[r2SCAN with HSE06 band edges] Cu2ZnSiS4 (space group Pc), Si vacancy, in the growth that favours it most: formation energy at the VBM for charge state +1 = 3.11 eV, formation energy at the VBM for charge state -4 = 10.67 eV
[r2SCAN with HSE06 band edges] ilmenite-type CuVO3 (space group R-3, No. 148), O_i center, at the chemical potential limit most favorable to the defect: formation energy at the VBM for charge state 0 = 3.64 eV, formation energy at the VBM for charge state -2 = 4.87 eV
[r2SCAN+rVV10 with HSE06 band edges] CuAlP2Se6 (space group R3), Br on Se's site, site 9b at 0.01 0.35 0.15, in the growth that favours it most: formation energy at the VBM for charge state +1 = 0.26 eV, formation energy at the VBM for charge state 0 = 1.34 eV, formation energy at the VBM for charge state -1 = 2.48 eV